1. Mo₂P₃ (space group No. 187): vdW-DF conventional cell volume 82.31 Å³, number of atoms in the cell 5
2. Ga₅PdSc (space group No. 123): WC conventional cell volume 119.3 Å³, number of atoms in the cell 7